DFT results

## tetragonal Na2ClBr in P4/mmm
SCAN+rVV10 results
volume of the unit cell: 93.06 Å³
number of atoms in the cell: 4